Calculated properties

Calculations on Na2SrPuBr8 in P2/m with HSE06 yield a calculated band gap E_g of 1.32 eV.
Calculations on the (100) surface plane of AgAlGeO4 in I-4 (top layer half a layer of O, then O, from the bulk band edges) with HSE06 yield a CBM depth below vacuum of 5.32 eV.
Calculations on AlAs/GaAs0.4375P0.5625 on AlAs(001) with HSE06 + SOC yield an electron barrier from AlAs into GaAs0.4375P0.5625 of 0.121 eV, a hole barrier from AlAs into GaAs0.4375P0.5625 of -0.443 eV, a calculated energy gap of AlAs of 1.992 eV and a calculated energy gap of GaAs0.4375P0.5625 of 1.671 eV.
With r2SCAN+U, we obtain for BaZnMnF7 in P21/c a DOS effective mass m_d* of the conduction band of 9.3 m₀, a CB effective density of states at room temperature of 7.1e+20 cm^-3, an energy difference from the first conduction band to the next with the same spin of 0.00 eV, an absolute energy difference between the majority- and minority-spin conduction band edges of 2.17 eV, a m_h of 6.4 m₀ and a m_dh* of 5.9 m₀.
Calculations on amorphous B80Si11N9 at 1.850 g/cm³ with r2SCAN+rVV10 (remark: a learned potential made the glass) yield a tensile modulus of 153 GPa, an average coordination number of 4.96, an average bond length d_avg of 1.810 angstrom, a formation energy E_f of 0.183 eV/atom and a pressure (−Tr(σ)/3) of -4.6 GPa.
With r2SCAN, we obtain for gamma-LiAlSiO4 a r2SCAN-calculated gap in the absence of spin-orbit effects of 5.90 eV.
With r2SCAN+rVV10, we obtain for NH4OsCl6 in P-1 a net spin moment of 0.00 μB/atom.
With r2SCAN, we obtain for Er2Au in Pnma an elastic constant C11 of 91.7 GPa, an elastic constant C12 of 48.4 GPa, an elastic constant C13 of 59.4 GPa, an elastic constant C22 of 119 GPa, an elastic constant C23 of 56.3 GPa and an elastic constant C33 of 124 GPa.
With r2SCAN, we obtain for LaSc4Ga5 in P4/mmm a CIE L* of 80, an a* coordinate in CIELAB color space of 0.00, a b* of 0.00 and a CIE 1976 a,b chroma of 0.00.
Calculations on LiPdPaTe3 in P21/m with r2SCAN+rVV10 yield a compression modulus of 33 GPa.
With r2SCAN, we obtain for Ag2AlBSe4 in I-4 (absolute temperature 300 K) a median free path ℓ of the phonons that carry heat of 4.5 nm, a thermal-conductivity-weighted median phonon group velocity of 1.3 km s⁻¹ and a thermal-conductivity-weighted median phonon lifetime of 3.8 ps.
Calculations on the germanium–nitrogen anti-site defect pair in pyrite-type GeN2 (charge: 0) with r2SCAN (remark: ends as another defect, in which an exchanged atom lies far from the site that it was given) yield a close anti-site pair energy of 8.17 eV.
Calculations on BaAu2GeTe4 in I222 with r2SCAN + SOC (remark: The undoped crystal's own electrons and holes change the coefficient by 10 μV/K or more up to 10¹⁹ per cm³ at 300 K, up to 10²⁰ at 600 K and up to 10²⁰ at 900 K, and the second set's often at heavier doping and lower temperature too. Those values hang on the overlap, and on giving electrons and holes the same relaxation time. r2SCAN can close a real gap. HSE06 gives these bands a gap of 0.11 eV) yield a conductivity-to-relaxation-time ratio (undoped, a direction, 300 K) of 2.5 ×10¹⁸ per Ω m s, a conductivity-to-relaxation-time ratio (undoped, a direction, 600 K) of 4.1 ×10¹⁸ per Ω m s, a conductivity-to-relaxation-time ratio (undoped, a direction, 900 K) of 6.0 ×10¹⁸ per Ω m s, an intrinsic b-axis conductivity per unit relaxation time (σ_b/τ) at room temperature of 4.0 ×10¹⁸ per Ω m s, an intrinsic b-axis conductivity per unit relaxation time (σ_b/τ) at T = 600 K of 6.6 ×10¹⁸ per Ω m s and an intrinsic b-axis conductivity per unit relaxation time (σ_b/τ) at T = 900 K of 9.3 ×10¹⁸ per Ω m s.
With HSE06+BSE, we obtain for LiNbO3-type zinc metatitanate in R3c (-4.5% [0001] uniaxial strain) a binding energy of the first direct exciton of 0.461 eV, a lowest dipole-allowed exciton energy of 4.206 eV and a BSE refractive index at 589 nm of 2.480.
With r2SCAN, we obtain for cubic strontium fluoride a mean α_L (1000 K) of 19.4 ppm/°C.
Calculations on Cu2Ge3 in P63/mmc with PBEsol (remark: without LO-TO splitting) yield a highest Γ-point phonon frequency of 230 cm^-1.
With r2SCAN, we obtain for ScIr4Zn8 in I4/mmm a Sc 3d contribution to N(E_F) in states per eV per Sc atom of 0.96, an Ir 5d contribution to N(E_F) in states per eV per Ir atom of 0.45 and a Zn 3d contribution to N(E_F) in states per eV per Zn atom of 0.015.
Calculations on Zr4Co3Rh in Pm with r2SCAN yield an elastic constant C44 of 67.6 GPa, an elastic constant C55 of 45.8 GPa, an elastic constant C66 of 56.4 GPa, an elastic constant C15 of -1.1 GPa, an elastic constant C25 of 1.4 GPa and an elastic constant C35 of -4.8 GPa.
Calculations on CsGaThS4 in P21/m with HSE06 yield a calculated direct gap E_g^dir of 3.28 eV, a calculated band-gap energy (incl. SOC) of 3.05 eV and a calculated minimum vertical band gap in the presence of SOC of 3.28 eV.
Calculations on amorphous IZO (In:Zn = 76:24) with r2SCAN+rVV10 (remark: a learned potential made the glass; this method failed its lab check; its conductivities tend to be low) yield an AF thermal conductivity at room temperature of 0.800 W/mK and a thermal diffusivity coefficient at room temperature of 0.316 mm²/s.
With r2SCAN, we obtain for Y12Ga7Si in I4/mcm a convex hull distance ΔE_hull of 0.0 meV atom⁻¹, a cohesive energy of 4.38 eV/atom and a D_calc of 5.25 g/cm3.
With PBEsol, we obtain for FePd6Sb in P4/mmm a D_calc of 11.34 g/cm3, a ⟨d_NN⟩ of 2.718 angstrom, an a-axis lattice constant of 3.917 angstrom, a c-axis lattice parameter of 7.787 angstrom and a mean bond length between the Pd site and its 12 nearest neighbours of 2.765 angstrom.
Calculations on Ce2Ni7-type Th2Co7 with r2SCAN yield a Th 6d contribution to N(E_F) in states per eV per Th atom of 0.45, a Th 5f contribution to N(E_F) in states per eV per Th atom of 0.22 and a Co 3d contribution to N(E_F) in states per eV per Co atom of 0.95.
Calculations on La3Ag2Al in P4/mmm with r2SCAN yield a bare Drude plasma energy of 3.44 eV, a smallest principal Drude plasma energy ħω_p of 2.84 eV, a first (lowest) plasmon energy of 11.15 eV, a negative of the ratio of the real to the imaginary part of the permittivity at 633 nm of 0.38, a solar absorptivity of the opaque material of 40 % and a T_vis of a 10 nm film of 30 %.